With HSE06, we obtain for triclinic SrY15In15SiO48 (space group P1) a total spin moment per formula unit of 0.00 μB.
With r2SCAN, we obtain for tetragonal VCo2Pt2 (space group I4/mmm) (remark: the magnetic order is undecided) a total spin moment per formula unit of 0.00 μB.
With r2SCAN, we obtain for orthorhombic Ca2Pd2Au (space group Immm) a total spin moment per formula unit of 0.00 μB.
Calculations on CoCu (space group P63/mmc) with LDA (remark: another spin order may be lower) yield a total spin moment per formula unit of 1.52 μB.
Calculations on Hf2Mn3Fe (space group R-3m) with PBEsol (remark: other calculations of this phase find no net moment) yield a total spin moment per formula unit of 3.26 μB.
With r2SCAN, we obtain for tetragonal La5CoS4 (space group I4/m) a total spin moment per formula unit of 0.00 μB.
Calculations on orthorhombic Gd11Ni4In9 (space group Cmmm) with r2SCAN yield a total spin moment per formula unit of 23.08 μB.
With r2SCAN, we obtain for orthorhombic Hf2TiN4 (space group Imma) a total spin moment per formula unit of 0.00 μB.
With PBE+U, we obtain for orthorhombic Gd4Ni13C4 (space group Cmmm) a total spin moment per formula unit of 28.04 μB.
With HISS, we obtain for hexagonal Ni7Si (space group P-6m2) (remark: doubtful: the cell isn't fully relaxed; another spin order may be lower) a total spin moment per formula unit of 5.95 μB.
Calculations on orthorhombic TlMnCl3 (space group Pnma) with r2SCAN+U yield a total spin moment per formula unit of 0.00 μB.
With r2SCAN, we obtain for tetragonal Ge9Si (space group I-4m2) a total spin moment per formula unit of 0.00 μB.
With r2SCAN, we obtain for orthorhombic MnCoB2 (space group Pmc21) a total spin moment per formula unit of 2.19 μB.
With r2SCAN, we obtain for alpha-PdBi2 a total spin moment per formula unit of 0.00 μB.
Calculations on monoclinic CoV2O6 (space group C2/c) with r2SCAN+U yield a total spin moment per formula unit of 3.00 μB.
With r2SCAN, we obtain for Ba2Mn2As2O (space group C2/m) a total spin moment per formula unit of 0.00 μB.